First-principles data

formula & space group & method & result & lab value \\
\hline
Ba3CaBi2O9 & Immm & r2SCAN shifted to the HSE06 gap & static index of refraction (electronic only) 2.11; ε_∞ 4.47; n at 589 nm 2.27; Δn (long-wavelength limit) 0.029; birefringence Δn at 589 nm 0.056; absorption threshold for vertical transitions at α = 1 μm⁻¹ 2.44 eV & - \\
hilgardite-1A (Ca2B5O9Cl·H2O) & P1 & r2SCAN shifted to the HSE06 gap & static index of refraction (electronic only) 1.64; ε_∞ 2.69; n at 589 nm 1.65; Δn (long-wavelength limit) 0.043; birefringence Δn at 589 nm 0.044; V-number 74 & refractive index = 1.636 (hilgardite, triclinic, single crystal, at 589 nm) \\
Cd2F9Rb3Zn & P-3m1 & r2SCAN shifted to the HSE06 gap & static index of refraction (electronic only) 1.51; ε_∞ 2.27; n at 589 nm 1.51; Δn (long-wavelength limit) 0.000; birefringence Δn at 589 nm 0.000; V-number 81 & - \\
AgGeO3 & Pmma & r2SCAN+rVV10 shifted to the HSE06 gap & static index of refraction (electronic only) 2.35; ε_∞ 5.53; n at 589 nm 3.37; Δn (long-wavelength limit) 0.796; birefringence Δn at 589 nm 2.472; absorption threshold for vertical transitions at α = 1 μm⁻¹ 2.27 eV & - \\
As2CeCrO8 & P-3 & r2SCAN+U shifted to the HSE06 gap & static index of refraction (electronic only) 1.82; ε_∞ 3.33; n at 589 nm 1.85; Δn (long-wavelength limit) 0.007; birefringence Δn at 589 nm 0.006; V-number 56 & - \\
Ga2Te5 (digallium pentatelluride) & Cc & r2SCAN+rVV10 shifted to the HSE06 gap & static index of refraction (electronic only) 3.69; ε_∞ 13.6; n at 589 nm 4.57; Δn (long-wavelength limit) 0.861; birefringence Δn at 589 nm 1.424; absorption threshold for vertical transitions at α = 1 μm⁻¹ 1.35 eV & - \\
Br6CaLaTl & P-31c & r2SCAN shifted to the HSE06 gap + SOC & static index of refraction (electronic only) 1.82; ε_∞ 3.33; n at 589 nm 1.87; Δn (long-wavelength limit) 0.021; birefringence Δn at 589 nm 0.022; V-number 27 & - \\
Al4As2BaO12 & I4/m & r2SCAN shifted to the HSE06 gap & static index of refraction (electronic only) 1.78; ε_∞ 3.18; n at 589 nm 1.80; Δn (long-wavelength limit) 0.022; birefringence Δn at 589 nm 0.021; V-number 66 & - \\
C24H38Br2NiO2P2 & P-1 & r2SCAN+rVV10 shifted to the HSE06 gap & static index of refraction (electronic only) 1.73; ε_∞ 2.98; n at 589 nm 1.76; Δn (long-wavelength limit) 0.131; birefringence Δn at 589 nm 0.147; V-number 31 & - \\
C13H10N2O2 & P-1 & r2SCAN+rVV10 shifted to the HSE06 gap & static index of refraction (electronic only) 1.79; ε_∞ 3.20; n at 589 nm 1.84; Δn (long-wavelength limit) 0.504; birefringence Δn at 589 nm 0.562; V-number 21 & - \\
TiGeTe4 & Cmc21 & r2SCAN+rVV10 shifted to the HSE06 gap & static index of refraction (electronic only) 3.97; ε_∞ 15.7; n at 589 nm 4.38; Δn (long-wavelength limit) 0.655; birefringence Δn at 589 nm 1.194; absorption threshold for vertical transitions at α = 1 μm⁻¹ 0.99 eV & - \\
Li6Y(BO3)3 & P21/c & r2SCAN shifted to the HSE06 gap & static index of refraction (electronic only) 1.61; ε_∞ 2.61; n at 589 nm 1.63; Δn (long-wavelength limit) 0.056; birefringence Δn at 589 nm 0.058; V-number 67 & - \\
CsMgP & P4/nmm & r2SCAN+rVV10 shifted to the HSE06 gap & static index of refraction (electronic only) 2.47; ε_∞ 6.09; n at 589 nm 2.73; Δn (long-wavelength limit) 0.031; birefringence Δn at 589 nm 0.095; absorption threshold for vertical transitions at α = 1 μm⁻¹ 2.21 eV & - \\
At2CdO2Pb2 & C2/m & r2SCAN+rVV10 shifted to the HSE06 gap & static index of refraction (electronic only) 2.56; ε_∞ 6.54; n at 589 nm 2.77; Δn (long-wavelength limit) 0.191; birefringence Δn at 589 nm 0.273; absorption threshold for vertical transitions at α = 1 μm⁻¹ 2.90 eV & - \\
PmDyO2Se & P21/m & r2SCAN shifted to the HSE06 gap & static index of refraction (electronic only) 2.22; ε_∞ 4.94; n at 589 nm 2.31; Δn (long-wavelength limit) 0.122; birefringence Δn at 589 nm 0.151; V-number 20 & - \\
Ba2GeS5 & Cm & r2SCAN+rVV10 shifted to the HSE06 gap & static index of refraction (electronic only) 2.25; ε_∞ 5.08; n at 589 nm 2.37; Δn (long-wavelength limit) 0.081; birefringence Δn at 589 nm 0.076; absorption threshold for vertical transitions at α = 1 μm⁻¹ 2.92 eV & - \\
CaCuSi4O10 (Egyptian blue) & P4/ncc & r2SCAN shifted to the HSE06 gap & static index of refraction (electronic only) 1.57; ε_∞ 2.48; n at 589 nm 1.59; Δn (long-wavelength limit) 0.030; birefringence Δn at 589 nm 0.033; V-number 74 & refractive index = 1.636 (cuprorivaite, at 589 nm) \\
Sr2Ag2SeSF2 & P4mm & r2SCAN shifted to the HSE06 gap & static index of refraction (electronic only) 2.25; ε_∞ 5.06; n at 589 nm 2.44; Δn (long-wavelength limit) 0.009; birefringence Δn at 589 nm 0.111; absorption threshold for vertical transitions at α = 1 μm⁻¹ 2.18 eV & - \\
BaCl6KSc & P-31c & r2SCAN+rVV10 shifted to the HSE06 gap & static index of refraction (electronic only) 1.67; ε_∞ 2.79; n at 589 nm 1.69; Δn (long-wavelength limit) 0.028; birefringence Δn at 589 nm 0.029; V-number 37 & - \\
BiCs3Nd2Se6 & C2/m & r2SCAN+rVV10 shifted to the HSE06 gap & static index of refraction (electronic only) 2.46; ε_∞ 6.04; n at 589 nm 2.66; Δn (long-wavelength limit) 0.134; birefringence Δn at 589 nm 0.197; V-number 8.7 & - \\
InLi4S8Y3 & R-3m & r2SCAN shifted to the HSE06 gap & static index of refraction (electronic only) 2.37; ε_∞ 5.64; n at 589 nm 2.54; Δn (long-wavelength limit) 0.088; birefringence Δn at 589 nm 0.109; absorption threshold for vertical transitions at α = 1 μm⁻¹ 2.28 eV & - \\
CrO6SnY & Cc & r2SCAN+U shifted to the HSE06 gap & static index of refraction (electronic only) 2.46; ε_∞ 6.07; n at 589 nm 3.18; Δn (long-wavelength limit) 0.124; birefringence Δn at 589 nm 0.530; absorption threshold for vertical transitions at α = 1 μm⁻¹ 1.83 eV & - \\
PmAsO4 & I41/amd & r2SCAN shifted to the HSE06 gap & static index of refraction (electronic only) 1.79; ε_∞ 3.21; n at 589 nm 1.81; Δn (long-wavelength limit) 0.082; birefringence Δn at 589 nm 0.085; V-number 55 & - \\
LiScBr4 & P2/m & r2SCAN+rVV10 shifted to the HSE06 gap & static index of refraction (electronic only) 1.95; ε_∞ 3.81; n at 589 nm 2.01; Δn (long-wavelength limit) 0.090; birefringence Δn at 589 nm 0.108; V-number 21 & - \\
B4Bi2Cu5O14 & P-1 & r2SCAN shifted to the HSE06 gap & static index of refraction (electronic only) 1.94; ε_∞ 3.77; n at 589 nm 2.00; Δn (long-wavelength limit) 0.163; birefringence Δn at 589 nm 0.188; V-number 22 & - \\
K5AuO2Br2 & Pbam & r2SCAN+rVV10 shifted to the HSE06 gap & static index of refraction (electronic only) 1.74; ε_∞ 3.03; n at 589 nm 1.78; Δn (long-wavelength limit) 0.050; birefringence Δn at 589 nm 0.058; V-number 28 & - \\
KMo2O2F9 & P2/c & r2SCAN+rVV10 shifted to the HSE06 gap & static index of refraction (electronic only) 1.71; ε_∞ 2.93; n at 589 nm 1.74; Δn (long-wavelength limit) 0.114; birefringence Δn at 589 nm 0.121; V-number 37 & - \\
RbS2Sm & R-3m & r2SCAN+rVV10 shifted to the HSE06 gap & static index of refraction (electronic only) 2.15; ε_∞ 4.64; n at 589 nm 2.26; Δn (long-wavelength limit) 0.098; birefringence Δn at 589 nm 0.123; V-number 15 & - \\
Li4Te8TmY3 & R-3m & r2SCAN+rVV10 shifted to the HSE06 gap & static index of refraction (electronic only) 2.75; ε_∞ 7.55; n at 589 nm 3.12; Δn (long-wavelength limit) 0.122; birefringence Δn at 589 nm 0.242; absorption threshold for vertical transitions at α = 1 μm⁻¹ 2.80 eV & - \\
BaMgSn & Pnma & r2SCAN shifted to the HSE06 gap & static index of refraction (electronic only) 5.00; ε_∞ 25.0; n at 589 nm 4.09; Δn (long-wavelength limit) 1.216; birefringence Δn at 589 nm 0.785; absorption threshold for vertical transitions at α = 1 μm⁻¹ 0.29 eV & - \\
olivine-type LuNaO4Si & - & r2SCAN shifted to the HSE06 gap & static index of refraction (electronic only) 1.68; ε_∞ 2.83; n at 589 nm 1.70; Δn (long-wavelength limit) 0.025; birefringence Δn at 589 nm 0.026; V-number 64 & - \\
Cl2Cs3I & P-3m1 & r2SCAN shifted to the HSE06 gap + SOC & static index of refraction (electronic only) 1.64; ε_∞ 2.68; n at 589 nm 1.66; Δn (long-wavelength limit) 0.008; birefringence Δn at 589 nm 0.009; V-number 34 & - \\